Calculated properties

thallium hexachlorostannate(111) surface (Fm-3m, cubic)
functional: HSE06, as a correction to r2SCAN+rVV10
surface ionisation energy by HSE06: 7.92 eV
surface electron affinity by HSE06: 4.46 eV

GaAlAs2O8 (P-1), (010) surface
functional: HSE06, as a correction to r2SCAN+rVV10
surface ionisation energy by HSE06: 10.08 eV